Calculated properties

We ran r2SCAN on Sc4C2SbS [No. 187] and found that its mean atomic volume is 17 A^3/atom.

We ran r2SCAN on CaCuN [No. 131] (at a temperature of 300 K) and found that its frequency ω at which the normalized cumulative κ_L of 100 nm grains reaches 50% is 130 1/cm and its frequency ω at which the normalized cumulative κ_L of 100 nm grains reaches 90% is 247 1/cm.

We ran AMSET, without screening, in r2SCAN with spin-orbit coupling on TiFeIrAl [No. 216] (temperature: 300, carriers: electrons, doping: 19) and found that its n-type carrier mobility at 300 K computed with AMSET is 116 cm²/Vs, its AMSET thermopower at n = 10¹⁹ cm⁻³ and T = 300 K is -459 μV/K and its maximum n-type power factor at 300 K (AMSET) is 88.1 μW/(cm K²).

We ran r2SCAN+rVV10 on CaPd4O8 [No. 166] (+3% equibiaxial strain in (0001)) (remark: doubtful: the average over energy may be far from the value at the Fermi level itself, and can even change the other way) and found that its density of states within about 0.4 eV of the Fermi energy is 0.705 states/eV per atom.